{"compound": "Rh₂CoAl₃", "space_group": "Cmmm", "method": "GGA-PBEsol", "unit cell volume [Å³]": 152.0, "number of formula units Z": 2, "volume per atom [Å³]": 12.67}
{"compound": "Ag₈Sb", "space_group": "I4/mmm", "method": "PET-OMat-S (machine-learned potential)", "unit cell volume [Å³]": 335.7, "number of formula units Z": 2}
{"compound": "PbSb(BF4)F6", "space_group": "P1", "method": "r2SCAN+rVV10", "unit cell volume [Å³]": 179.4, "number of formula units Z": 1}
{"compound": "half-Heusler ScAuSn", "space_group": "F-43m", "method": "r²SCAN", "unit cell volume [Å³]": 270.1, "number of atoms in the cell": 12, "volume per atom [Å³]": 22.51}
{"compound": "Mn3InAl5", "space_group": "P4/nmm", "method": "r²SCAN", "unit cell volume [Å³]": 558.0, "number of atoms in the cell": 36, "volume per atom [Å³]": 15.50}
{"compound": "TlAgB₂Se₄", "space_group": "P2/m", "method": "r2SCAN+rVV10", "unit cell volume (8 atoms) [Å³]": 180.6}
{"compound": "Ni₃PdAg", "space_group": "C2/c", "method": "HSE", "unit cell volume [Å³]": 278.5, "number of atoms in the cell": 20, "volume per atom [Å³]": 13.93}
{"compound": "Cu₂ZnGe₂", "space_group": "P3m1", "method": "r²SCAN", "unit cell volume [Å³]": 1237, "number of formula units Z": 15, "volume per atom [Å³]": 16.49}
{"compound": "Zr6AlGe", "space_group": "Cm", "method": "r²SCAN", "unit cell volume [Å³]": 3376, "number of formula units Z": 20}
{"compound": "Na₂InAlS₄", "space_group": "I-4", "method": "HSE", "unit cell volume [Å³]": 394.7, "number of atoms in the cell": 16}
{"compound": "TiTaNi₂Al₄", "space_group": "Pmm2", "method": "SevenNet-l3i5 (machine-learned potential)", "unit cell volume (Z = 1) [Å³]": 114.3}
{"compound": "Hf₂GaO", "space_group": "R3m", "method": "HSE", "unit cell volume (hexagonal axes) [Å³]": 184.9, "number of formula units Z": 3}
{"compound": "InCrO₂", "space_group": "R-3m", "method": "r2SCAN+rVV10", "unit cell volume (hexagonal axes) [Å³]": 150.6, "number of formula units Z": 3}
{"compound": "AlGa₂P₃", "space_group": "Cc", "method": "GGA-PBE", "unit cell volume [Å³]": 503.0, "number of formula units Z": 4}
{"compound": "La₂Ag₂ZnHgGa₄", "space_group": "C222", "method": "rVV10+U", "unit cell volume (20 atoms) [Å³]": 437.9}
{"compound": "B2 NiZn", "method": "GGA-PBEsol", "unit cell volume (Z = 1) [Å³]": 22.95}
{"compound": "LaSnSbO6", "space_group": "P312", "method": "PET-MAD-S 1.6 (machine-learned potential)", "unit cell volume [Å³]": 128.9, "number of formula units Z": 1, "volume per atom [Å³]": 14.32}
{"compound": "Sc₂CrS₄", "space_group": "C2/m", "method": "PET-OMat-S (machine-learned potential)", "unit cell volume (14 atoms) [Å³]": 273.8}
{"compound": "Cr₂RhCu", "space_group": "P4/mmm", "method": "HSE12", "unit cell volume [Å³]": 56.70, "number of formula units Z": 1}
{"compound": "Pb₄Ga₄GeS₁₂", "space_group": "P-42₁c", "method": "GGA-PBE", "unit cell volume (Z = 2) [Å³]": 1055}
{"compound": "CdSc2HfO6", "space_group": "P-6m2", "method": "mBEEF", "unit cell volume (Z = 1) [Å³]": 135.4}
{"compound": "NbMoS₃Se", "space_group": "P3m1", "method": "r2SCAN+D3(BJ)", "unit cell volume [Å³]": 115.6, "number of formula units Z": 1}
{"compound": "BaTe", "space_group": "P-3m1", "method": "r2SCAN+rVV10", "unit cell volume (10 atoms) [Å³]": 431.4}
{"compound": "ZrRh2Au", "space_group": "P4/mmm", "method": "HSE", "unit cell volume (Z = 1) [Å³]": 63.24}